Simulation summary

crystal & space group & functional & result \\
\hline
Pb3ZnS2Se2 & Cm, #8 & DFT (LDA) & cell volume 482.5 Å³; number of atoms in the cell 16 \\
C2GeSi5 & Cmm2, #35 & DFT (PBE) & unit-cell volume 245.2 Å³; number of formula units Z 2 \\
K2BaI4 (potassium barium iodide) & I-42d, #122 & r2SCAN+rVV10 & unit cell volume 1148 Å³; number of formula units Z 4 \\
In2GaS4 (indium gallium sulfide) & P3m1, #156 & DFT (LDA) & unit-cell volume (Z = 1) 161.4 Å³ \\
Nb-Mo-Zn compound Nb2MoZn & P4/mmm, #123 & PET-OMat-S (machine-learned potential) & cell volume V (4 atoms) 66.88 Å³ \\
ZrSnGe2 (zirconium tin germanide) & Pmm2, #25 & DFT (r2SCAN) & unit-cell volume 409.6 Å³; number of formula units Z 5 \\
Sc3Te & P4/mmm & DFT (r2SCAN) & unit cell volume 93.56 Å³; number of formula units Z 1 \\
MnTiF6 & Fm-3m & DFT (r2SCAN) & cell volume V (Z = 4) 497.2 Å³ \\